Computed values

At the r²SCAN level, Cu5ZnGa2 (I4/mmm) shows a width of the hyperbolic region of 0.00 eV and an avg. Im ε_inter for λ from 800 to 2500 nm of 15.

According to r2SCAN+rVV10, RuAl(110) on CaZrO3(001) (orthorhombic perovskite structure) has an interlayer distance at the interface of 2.25 Å.

According to r2SCAN+rVV10, TaI5Cl6 (#2) has a mean Bader charge on tantalum atoms of 2.60 e, a mean Bader charge on iodine atoms of 0.15 e and a mean Bader charge on chlorine atoms of -0.56 e.

At the r²SCAN level, the (112) surface of SrAgAsO4 (Cmcm) shows a surface ionization energy of 5.60 eV.

According to r²SCAN, AgMgIrF6 (#163) has a m*_DOS (electrons) of 0.60 m₀, a NC (300 K) of 1.2e+19 per cm³, an energy separation between the two lowest conduction bands of 0.42 eV, a hole effective mass mp* of 6.8 m₀, a hole density-of-states effective mass of 11 m₀ and a valence band effective density of states Nv at 300 K of 9.1e+20 per cm³.

According to r2SCAN with HSE06 band edges, interstitial H in Cu10Te4S13 (Cm) has a 0–0 transition energy for hole capture starting from charge state 0 of 0.87 eV, a lattice reorganization energy λ (h⁺ capture, initial q = 0) of 0.13 eV, an average phonon energy ⟨ħω⟩ for hole trapping at a defect of charge 0 of 21 meV, a lower limit on the Huang–Rhys factor for hole capture by a center of charge 0 of 5.9, a classical energy barrier for hole capture by multiphonon emission at charge 0 of 1.09 eV and a vertical emission energy for radiative hole capture by the 0 state of 0.74 eV.

At the r2SCAN+rVV10 level, Ba3NbAs4 (Pnma) shows an occupation n_5p per Ba atom of 6.0, a barycentre of the filled part of the Ba 5p band referenced to the Fermi energy of -13.58 eV, an occupation n_4d per Nb atom of 4.2, a barycentre of the filled part of the Nb 4d band referenced to the Fermi energy of -2.40 eV, an occupation n_4s per As atom of 1.7 and a barycentre of the filled part of the As 4s band referenced to the Fermi energy of -10.13 eV.

At the r²SCAN level, Tm2FeC4 (#72) (remark: 4f moments left out) shows a logarithmic volume derivative of the magnetic moment of 3.09 and an inverse volume compressibility of 161 GPa.

At the PBEsol level, MgBeGe2As4 (#82) shows an electron band mass of 0.19 m₀.

According to HISS, Zn substituting for Ni in UNi2P2 (I4/mmm) (1 in 10) has a density of states within about 0.4 eV of the Fermi energy of 0.347 states/eV per atom, a near-EF spin polarization of -2.37 %, a net spin magnetic moment per cell of 12.59 μB and a highest spin magnetic moment among all atomic sites of 1.998 μB.

At the r2SCAN+rVV10 level, Sr2N (#164) shows a mean Bader charge on strontium atoms of 1.00 e and a mean Bader charge on nitrogen atoms of -2.00 e.

According to r2SCAN+rVV10 with HSE06 band edges, C(P) in CdSnAsP (#24) has a (0/1−) CTL above the VBM of 0.03 eV and a (0/1−) CTL below the CBM of 0.72 eV.

At the r²SCAN level, ZnGaSn2 (#123) shows a volume-specific absorption cross-section σ_abs/V of a small sphere in H₂O (400–700 nm) of 3.3 μm²/μm³ and a volume-specific absorption cross-section σ_abs/V of a small sphere in H₂O (700–1350 nm) of 0.96 μm²/μm³.

At the r²SCAN level, the CoPd(010) surface (#63) (terminated by Pd over Co) shows a directionally averaged tensile surface stress of 0.4 N/m.

At the r²SCAN level, SrDySi4N7 (#186) shows a hole effective mass in the ab plane of 5.8 m₀ and a c-axis hole effective mass of 0.81 m₀.

According to r2SCAN+U shifted to the HSE06 gap, CaCrO3 (P-1) has a principal index of refraction at λ = 589 nm with vibration direction 55° from c of 2.10, a RI at 589 nm (vibration direction 12° from b) of 2.41 and a refractive index at 589 nm in a direction 33° from the a axis of 2.65.

At the r2SCAN+rVV10 level, a film of Rh(111) on olivine-structured BeAl2O4(100) (remark: this method failed a lab check: a work of adhesion's change between two substrates) shows a W_sep of 1.69 J/m^2, a W_adh (upper limit 2 × metal surface energy) of 1.69 J/m^2 and a Young's contact angle of 112 degrees.

At the r²SCAN level, BaB2C2 (#127) shows a mean Bader charge on barium atoms of 1.38 e, a mean Bader charge on boron atoms of 1.81 e and a mean Bader charge on carbon atoms of -2.50 e.

At the r²SCAN level, La2Ta2O7F2 (#12) (calculated at 300 K) shows a median free path of the heat carriers of 24 nm, a median speed of heat-carrying phonons of 2.6 km/s and a thermal-conductivity-weighted median phonon lifetime of 7.2 ps.

According to HSE06+D3, SnGeSe2 (#160) has a magnetic moment of 0.00 μB per atom.

According to r2SCAN+rVV10, Im-3m Nb(110) on Cmc21 SrBi2Ta2O9(110) has a minimum atom–atom distance between film and substrate of 1.98 Å and an interface dipole of 0.138 eV.

At the r2SCAN+rVV10 level, Cd8Se7S (#216) shows a G of 15 GPa and an elastic modulus of 40 GPa.

At the PBEsol level, Ti2Cu3 (#139) ((001)-plane biaxial strain: +1%, cell clamped out of plane) shows a density of states within about 0.2 eV of the Fermi energy of 0.939 states/eV per atom, a near-EF spin polarization of -1.91 %, a highest spin magnetic moment among all atomic sites of 0.261 μB, a strain energy of 2.592 meV/atom and a direction-averaged in-plane stress σip (positive for tension) of 3.069 GPa.

According to r2SCAN+U, CrF3 (#62) has a site-averaged Cr spin moment (incl. induced contributions) of 3 μB.

According to r2SCAN with HSE06 band edges, TiC/Si(100) (remark: this method failed a lab check: a barrier's change between two nitrides or other such compounds on Si or Ge) has an n-type Schottky barrier height of 0.235 eV and a p-type Schottky barrier height of 0.884 eV.

According to DD-r2SCANH+SOC, BiAlF6 (#148) (pressurized to 16 GPa) has a calculated min. direct gap of 8.123 eV.

According to r²SCAN, MgPdAuGa (#47) has a CIELAB lightness of 85, a CIELAB red-green coordinate a* of 0.00, a colour coordinate b* of 6 and a C* (CIELAB color) of 6.

At the r2SCAN+rVV10 level, CsRbSe2 (#189) shows an atomic volume of 41.2 A^3/atom.

According to HSE06, F(Se) in MgBeSe2 (#122) has a (1+/1−) CTL above the VBM of 3.04 eV and a (1+/1−) CTL below the CBM of 0.61 eV.

At the r²SCAN level, L21 TmAu2In (remark: metallic, and in good metals electrons carry most of the heat) shows a bulk-to-shear modulus ratio of 4.40, a vl of 3.19 km/s, a shear wave velocity of 1.33 km/s, a mean acoustic wave velocity of 1.51 km/s, a TD of 164 K and a minimum lattice thermal conductivity κ_min of 0.44 W m⁻¹ K⁻¹.

According to r²SCAN, Rb3AgO(NO3)F (#174) has a density of 3.69 g cm⁻³, an energy relative to competing phases of 88 meV/atom and a crystal binding energy relative to isolated atoms of 3.47 eV atom⁻¹.

According to r²SCAN, La3SbN2 (#63) has a density of 6.16 g cm⁻³, an energy relative to competing phases of 62 meV/atom, a crystal binding energy relative to isolated atoms of 5.49 eV atom⁻¹ and an electronic density of states at the Fermi level N(EF) of 0.01 per eV per atom.